[r2SCAN+rVV10] ordered Ga₀.₇₅Al₀.₂₅Se (P6₃mc): Ga phonon band center = 172 cm-1, Al phonon band center = 299 cm-1, Se phonon band center = 151 cm-1
[r2SCAN] GaPt₂Sn (Pnma): mean atomic volume = 18.2 Å^3/atom